| formula | symmetry | case | functional | displacement of surface sulfur atoms away from the middle of the slab [Å] |
|---|---|---|---|---|
| DyPS4 | I41/acd | (213) surface, ending in S (out of PS) over 2 S, S, 2 S, 2 Dy, P (out of PS) and P3S3 | r2SCAN meta-GGA | -0.41 |